DFT results

Task: estimate the a learned potential, on a structure that the potential relaxed and DFT didn't result for Tl2ReTcS4 (R3).
Answer: volume after relaxation with a machine-learning interatomic potential instead of DFT 24.48 Å³/atom, formation energy from a machine-learning potential on its own relaxed structure without DFT relaxation -0.425 eV atom⁻¹ and ML-potential decomposition energy (negative if stable, structure relaxed by the potential and not by DFT) 104 meV atom⁻¹